First-principles data

When CaCu₃Cr₂Sb₂O₁₂ in No. 201 is calculated with r2SCAN+U, the absolute value of the spin moment μS at the Cu site (SOC included) is 0.68 μB, the absolute value of the spin moment μS at the Cr site (SOC included) is 2.41 μB and the total spin moment M_spin with spin–orbit coupling (SOC) is 3.00 μB per formula unit.
We ran DFT (r2SCAN) on La₂Ni₄ZnSb₃ in No. 115 and found that its absorption cross section per unit volume of a small sphere in water from 400 to 700 nm is 19 μm²/μm³ and its absorption cross section per unit volume of a small sphere in water from 700 to 1350 nm is 8.3 μm²/μm³.
When Sc2SeS in R3m is calculated with DFT (r2SCAN), the mass per unit volume is 4.39 g cm⁻³, the energy relative to the most stable decomposition products is 39 meV atom⁻¹, the cohesive energy is 5.36 eV per atom and the DOS at the Fermi level is 0.14 per eV per atom.
When InSbBr₄ in No. 15 is calculated with r2SCAN+rVV10, the formation energy relative to the convex hull is 156 meV atom⁻¹, the cohesive energy is 2.56 eV per atom, the mass per unit volume is 4.58 g cm⁻³ and the formation energy per atom including spin-orbit coupling is -0.654 eV per atom.
We ran TPSSh on CuHg2GaS4 in I-4 and found that its computed band gap is 0.66 eV.
We ran r2SCAN and r2SCAN+rVV10 on KPrSiSe4 in P21 and found that its highest infrared-active longitudinal optical mode frequency is 474 cm-1.
When Rb₂PdWS₄ in No. 70 is calculated with r2SCAN+rVV10 shifted to the HSE06 gap, the computed absorption onset energy minus bandgap is 0.34 eV, the energy at which direct absorption first reaches 10 per micrometre is 2.07 eV, the linear absorption coefficient (direct transitions, 589 nm) is 13 per μm and the ideal solar cell efficiency for a 0.5 μm thick absorber with direct absorption only is 18.1 %.
We ran DFT (r2SCAN) on CdPu₂O₈ in No. 12 and found that its formation energy relative to the convex hull is 153 meV atom⁻¹, its cohesive energy is 4.79 eV per atom, its mass per unit volume is 7.37 g cm⁻³ and its formation energy per atom including spin-orbit coupling is -2.119 eV per atom.